V2CrRu9 (space group P4/mmm) by HSE06 hybrid DFT -> unit cell volume (12 atoms) 157.0 Å³
Na2Li2MgZnTe4 (space group Cm) by HSE06 hybrid DFT -> volume of the unit cell 546.6 Å³, number of formula units Z 2, volume per atom 27.33 Å³
MoWS2Se2 (space group #187) by rev-vdW-DF2 -> cell volume V 115.0 Å³, number of atoms in the cell 6, volume per atom 19.17 Å³
MgV3O6 (space group P-1) by r²SCAN+D3 -> cell volume V (20 atoms) 195.8 Å³
AlBa3Se4F (space group #140) by DFT (PBE) -> unit cell volume (Z = 4) 1040 Å³, volume per atom 28.89 Å³
Sc2SrTe4 (space group #10) by r2SCAN meta-GGA -> conventional cell volume (Z = 1) 237.1 Å³
PbLu2I2 (space group #166) by r²SCAN+D3(BJ) -> volume of the unit cell (hexagonal axes, 15 atoms) 507.4 Å³
Ru3Zr3GeSi2 (space group #189) by SevenNet-0 (machine-learned potential) -> cell volume V 148.4 Å³, number of atoms in the cell 9
Co5EuAs3 (space group #63) by PBE+U -> unit cell volume (36 atoms) 530.3 Å³
Au4Ni (space group #87) by EAM (force field) -> cell volume 158.9 Å³, number of formula units Z 2
Mo2Co (space group I4/mcm) by DFT (PBEsol) -> volume of the conventional unit cell 163.2 Å³, number of atoms in the cell 12
Al2GaN3 (space group #146) by PET-OMAD-S+D3(BJ) (machine-learned potential) -> volume of the conventional unit cell (hexagonal axes, Z = 6) 381.1 Å³
Se (space group #152) by PBE+D3(BJ) -> unit-cell volume 73.29 Å³, number of atoms in the cell 3
GaNaP2S6 (space group #43) by r2SCAN meta-GGA -> cell volume 1915 Å³, number of formula units Z 8, volume per atom 23.94 Å³
Ga3P2As (space group #44) by PET-OMat-S+D3(BJ) (machine-learned potential) -> cell volume 252.5 Å³, number of atoms in the cell 12
PtAg2I3Br (space group #38) by r2SCAN meta-GGA -> cell volume (14 atoms) 436.1 Å³, volume per atom 31.15 Å³
ordered Hf0.5Ti0.5O2 (space group #12) by DFT (PBEsol) -> volume of the unit cell 314.7 Å³, number of atoms in the cell 24
FeBaNaH7 (space group #20) by r2SCAN meta-GGA -> unit cell volume 455.2 Å³, number of atoms in the cell 40
Eu2CN2Cl2 (space group #12) by DFT (PBEsol) -> cell volume (14 atoms) 273.5 Å³, volume per atom 19.53 Å³
LuPmO3 (space group #8) by DFT (PBEsol) -> unit-cell volume 417.9 Å³, number of atoms in the cell 30, volume per atom 13.93 Å³
AlCuSi2P4 (space group #82) by r²SCAN+rVV10 -> cell volume V (16 atoms) 293.4 Å³
SbNbO4 (space group Pna21) by MACE-MPA-0 (machine-learned potential) -> cell volume 349.1 Å³, number of atoms in the cell 24, volume per atom 14.55 Å³
InAgSe (space group #63) by PET-MAD-S 1.6 (machine-learned potential) (remark: doubtful: it relaxed to a cell whose proportions differ from the given one's by over 8%) -> volume of the unit cell (12 atoms) 299.7 Å³
Cu2Sb3 (space group R-3c) by MACE-MPA-0 (machine-learned potential) -> volume of the conventional unit cell (hexagonal axes, 30 atoms) 665.3 Å³
NiCo3Zr8 (space group #89) by HSE06 hybrid DFT -> unit-cell volume (Z = 1) 219.3 Å³
ZrPbSi2O7 (space group #5) by HSE06 hybrid DFT -> unit cell volume 287.6 Å³, number of atoms in the cell 22
Ni3Sc2Ge5 (space group #36) by r2SCAN meta-GGA -> unit cell volume 604.8 Å³, number of atoms in the cell 40
PtNiW2 (space group #47) by r2SCAN meta-GGA -> conventional cell volume (4 atoms) 57.33 Å³
Hg2Cd2S3Se (space group #25) by Stillinger-Weber (force field) -> unit cell volume 205.5 Å³, number of formula units Z 1, volume per atom 25.68 Å³
Sn3GaIr4La2 (space group #115) by r²SCAN+SOC -> cell volume (Z = 1) 212.4 Å³
Ga5Ba3 (space group #194) by r2SCAN meta-GGA -> volume of the conventional unit cell 443.5 Å³, number of formula units Z 2
ordered Mg0.625Hg0.375S (space group #156) by PET-OMat-S (machine-learned potential) -> unit cell volume (16 atoms) 392.2 Å³